When LiAm3TaO6 (R-3c) is calculated with DFT (r2SCAN), the energy above hull is 20 meV/atom, the cohesive energy is 5.95 eV/atom, the density is 11.14 g/cm³ and the formation energy with spin-orbit coupling is -2.887 eV/atom.
We ran r2SCAN+rVV10 shifted to the HSE06 gap on tetragonal Ba2MgS2Cl2 (No. 139) and found that its refractive index at long wavelengths is 1.98, its electronic permittivity is 3.91, its refractive index at 589 nm is 2.03, its birefringence at long wavelengths is 0.012, its birefringence at 589 nm is 0.010 and its Abbe number is 25.